DFT results

[PBEsol+D3(BJ)] NaLiSiH₆ (P312), neutral antisite Na on the Si sublattice, 72-atom simulation cell, with respect to the elemental phases (remark: doubtful: it includes the strain energy of another functional's geometry): formation energy E_f = 5.7 eV
[r2SCAN] Ta₅VC₆ (C2/m), neutral vacancy on the C sublattice, 8j site at (0.25, 0.33, 0.75), C-rich conditions: formation energy E_f = 0.4 eV
[HSE06] HfTiMo2N4 (C2/m), neutral Hf-on-Ti antisite, 32-atom cell, from the pure elements (remark: doubtful: it includes the strain energy of another functional's geometry): formation energy E_f = 0.7 eV
[PBEsol] Cs₄Au₂AsBi (Amm2), neutral vacancy on the As sublattice, 32-atom simulation cell, with respect to the elemental phases: formation energy E_f = 2.3 eV
[HSE06] La₄Pt (I4/m), neutral O in an interstitial position, 25-atom simulation cell, with respect to the elemental phases (remark: doubtful: it includes the strain energy of another functional's geometry): formation energy E_f = -5.2 eV
[LDA] Ge9Si5 (Cm), neutral Si-on-Ge antisite (site 8 of 9), 42-atom cell, Si-rich (remark: doubtful: it includes the strain energy of another functional's geometry): formation energy E_f = 0.1 eV
[r2SCAN] Ba2PdCuAl6 (R-3m), neutral Al-on-Cu antisite, 40-atom cell, from the pure elements (remark: doubtful): formation energy E_f = 0.1 eV
[SevenNet-0 (machine-learned potential)] Zr₃TaN₂ (Cmcm), neutral vacancy on the N sublattice (next to 1 Ta and 5 Zr), 24-atom simulation cell, with respect to the elemental phases: formation energy E_f = 3.3 eV
[PBEsol] Zr4GaSnN2 (P-6m2), neutral Sn vacancy, 32-atom cell, from the pure elements (remark: doubtful): formation energy E_f = 2.4 eV
[PBEsol] MnPt₄PdAs (P4/mmm), neutral vacancy on the Pd sublattice, 28-atom simulation cell, with respect to the elemental phases: formation energy E_f = 1.7 eV
[vdW-DF3-opt2] NbAlC (P4/nmm), neutral Al vacancy, 48-atom cell, from the pure elements (remark: doubtful: it includes the strain energy of another functional's geometry): formation energy E_f = 0.4 eV
[r2SCAN] BaCu₂P₄ (Fddd), neutral vacancy on the P sublattice, under phosphorus-rich conditions: formation energy E_f = 1.4 eV
[GAM] TaNb₁₄Mo (P4/mmm), neutral N in an interstitial position, 32-atom simulation cell, with respect to the elemental phases (remark: doubtful: it includes the strain energy of another functional's geometry): formation energy E_f = -1.0 eV